First-principles data

Li4ZnRuO6 in No. 5 / DFT (r2SCAN) / conventional cell volume 213.1 Å³ / number of formula units Z 2